| crystal | symmetry | functional | remark | result |
|---|---|---|---|---|
| In3AlAsSb3 | Pm | MACE-MPA-0 (machine-learned potential) | - | unit cell volume 262.4 Å³; number of formula units Z 1; volume per atom 32.80 Å³ |
| CuGaAl2O5 | Pmn21 | r2SCAN meta-GGA | - | conventional cell volume 177.8 Å³; number of formula units Z 2 |
| Cu6BSn2 | Fm-3m | r2SCAN meta-GGA | - | unit cell volume 491.2 Å³; number of atoms in the cell 36; volume per atom 13.64 Å³ |
| KBaScGe2O7 | P-1 | r2SCAN meta-GGA | - | conventional cell volume (24 atoms) 344.6 Å³ |
| B82 Ni2In | - | optB88-vdW | - | cell volume V 85.32 Å³; number of atoms in the cell 6 |
| Y2AuAg | Fm-3m | r2SCAN meta-GGA | - | unit cell volume 373.1 Å³; number of atoms in the cell 16; volume per atom 23.32 Å³ |
| Hf3PtCu2 | P4/mmm | TM | doubtful: the cell isn't fully relaxed | volume of the unit cell 100.7 Å³; number of atoms in the cell 6 |
| ScIn2Al | I-4m2 | SevenNet-0 (machine-learned potential) | - | cell volume (8 atoms) 173.1 Å³ |
| Ta3CB2 | Amm2 | DFT (PBEsol) | - | unit cell volume 284.3 Å³; number of atoms in the cell 24 |
| Y3C | Immm | r2SCAN+SOC | - | cell volume V (Z = 2) 207.0 Å³ |
| TlTaF6 | Fm-3m | r2SCAN meta-GGA | - | unit cell volume 838.4 Å³; number of formula units Z 4; volume per atom 26.20 Å³ |
| CaTi5Ag | P21/m | r2SCAN meta-GGA | - | conventional cell volume (28 atoms) 549.1 Å³ |
| RbAuTe | P63/mmc | DFT (PBEsol) | - | conventional cell volume 197.6 Å³; number of formula units Z 2; volume per atom 32.93 Å³ |
| LaAg3AuSi2 | Amm2 | DFT (PBEsol) | - | cell volume V 257.5 Å³; number of formula units Z 2 |
| Pb4BiSbBr2 | P2/m | DFT (PBEsol) | - | cell volume (Z = 1) 262.9 Å³ |
| Ag7Cd | Fmmm | PET-OMAD-S (machine-learned potential) | - | unit cell volume (Z = 4) 542.9 Å³; volume per atom 16.96 Å³ |
| Ba2Ca3Bi4 | P21/c | r2SCAN+rVV10 | - | volume of the unit cell (Z = 2) 640.8 Å³ |
| Ga6Se7 | P21/m | r2SCAN+rVV10 | - | unit cell volume (26 atoms) 589.7 Å³ |
| Sr4O3 | P-43m | DFT (PBEsol) | - | unit-cell volume (7 atoms) 179.6 Å³ |
| CsPdBr3 | C2/m | optB88-vdW | - | cell volume V 710.1 Å³; number of atoms in the cell 20 |
| RbKF2 | Fm-3m | DFT-LDA | - | volume of the unit cell 258.3 Å³; number of formula units Z 4; volume per atom 16.14 Å³ |
| Rb3LuBr5Cl | P1 | r2SCAN meta-GGA | - | unit cell volume 388.5 Å³; number of atoms in the cell 10 |
| carborundum (SiC) | Aem2 | DFT (PBE) | - | conventional cell volume (24 atoms) 268.6 Å³ |
| BaSrCaBr6 | P-31c | r2SCAN+rVV10 | - | conventional cell volume 676.4 Å³; number of atoms in the cell 18 |